First-principles data

We ran DFT (r2SCAN) on Pd3Au3InAl2 (#189) and found that its electronic density of states at the Fermi level N(EF) is 0.21 per eV per atom.